r2SCAN predicts that the (010) surface of Sr5Ta5O17 in Pnnm (ending in Sr over O) has a tensile surface stress averaged over directions of 0.1 N/m.